DFT results

* LiGaBr4 in P21/c: r2SCAN+rVV10 rms displacement along one axis at 0 K (Li) 0.114 Å, rms displacement along one axis at 0 K (Ga) 0.049 Å, rms displacement along one axis at 0 K (Br) 0.055 Å
* ScV₂Ga₄ in I4/mmm, tetragonal: r2SCAN rms displacement along one axis at 0 K (Sc) 0.048 Å, rms displacement along one axis at 0 K (V) 0.040 Å, rms displacement along one axis at 0 K (Ga) 0.041 Å
* AgInTeSe in Cc, monoclinic: r2SCAN+rVV10 rms displacement along one axis at 0 K (Ag) 0.056 Å, rms displacement along one axis at 0 K (In) 0.045 Å, rms displacement along one axis at 0 K (Te) 0.044 Å, rms displacement along one axis at 0 K (Se) 0.048 Å
* Na3RuO4 in C2/m: r2SCAN rms displacement along one axis at 0 K (Na) 0.064 Å, rms displacement along one axis at 0 K (Ru) 0.032 Å, rms displacement along one axis at 0 K (O) 0.055 Å
* W₃MoSe₆S₂ in P3m1, trigonal: r2SCAN+rVV10 rms displacement along one axis at 0 K (W) 0.027 Å, rms displacement along one axis at 0 K (Mo) 0.031 Å, rms displacement along one axis at 0 K (Se) 0.036 Å, rms displacement along one axis at 0 K (S) 0.044 Å
* Ba₃Sn₂S₇ in P2₁/c, monoclinic: r2SCAN+rVV10 rms displacement along one axis at 0 K (Ba) 0.043 Å, rms displacement along one axis at 0 K (Sn) 0.040 Å, rms displacement along one axis at 0 K (S) 0.060 Å
* K₂CdP₂O₇ in C2/c, monoclinic: r2SCAN rms displacement along one axis at 0 K (K) 0.061 Å, rms displacement along one axis at 0 K (Cd) 0.038 Å, rms displacement along one axis at 0 K (P) 0.043 Å, rms displacement along one axis at 0 K (O) 0.063 Å
* Ba₂ReO₅ in Pnma, orthorhombic: r2SCAN rms displacement along one axis at 0 K (Ba) 0.038 Å, rms displacement along one axis at 0 K (Re) 0.028 Å, rms displacement along one axis at 0 K (O) 0.063 Å
* Ba₅Y₈Zn₄O₂₁ in I4/m, tetragonal: r2SCAN rms displacement along one axis at 0 K (Ba) 0.037 Å, rms displacement along one axis at 0 K (Y) 0.034 Å, rms displacement along one axis at 0 K (Zn) 0.040 Å, rms displacement along one axis at 0 K (O) 0.059 Å
* CuCrF6 in R-3: r2SCAN+U rms displacement along one axis at 0 K (Cu) 0.037 Å, rms displacement along one axis at 0 K (Cr) 0.038 Å, rms displacement along one axis at 0 K (F) 0.060 Å
* ZrFeRhAl in F4̄3m, cubic: r2SCAN rms displacement along one axis at 0 K (Zr) 0.032 Å, rms displacement along one axis at 0 K (Fe) 0.039 Å, rms displacement along one axis at 0 K (Rh) 0.033 Å, rms displacement along one axis at 0 K (Al) 0.048 Å
* Sr₃Te₂Se in P3̄m1, trigonal: r2SCAN+rVV10 rms displacement along one axis at 0 K (Sr) 0.045 Å, rms displacement along one axis at 0 K (Te) 0.040 Å, rms displacement along one axis at 0 K (Se) 0.045 Å
* barium carbonate in C2/c, monoclinic: r2SCAN rms displacement along one axis at 0 K (Ba) 0.039 Å, rms displacement along one axis at 0 K (C) 0.056 Å, rms displacement along one axis at 0 K (O) 0.071 Å
* AgGaCr4Se8 in F-43m: r2SCAN rms displacement along one axis at 0 K (Ag) 0.044 Å, rms displacement along one axis at 0 K (Ga) 0.043 Å, rms displacement along one axis at 0 K (Cr) 0.043 Å, rms displacement along one axis at 0 K (Se) 0.040 Å
* SrBiSbO6 in P-31c: r2SCAN rms displacement along one axis at 0 K (Sr) 0.042 Å, rms displacement along one axis at 0 K (Bi) 0.029 Å, rms displacement along one axis at 0 K (Sb) 0.032 Å, rms displacement along one axis at 0 K (O) 0.058 Å
* Cu2Ge3O8 in C2/m: r2SCAN rms displacement along one axis at 0 K (Cu) 0.040 Å, rms displacement along one axis at 0 K (Ge) 0.034 Å, rms displacement along one axis at 0 K (O) 0.050 Å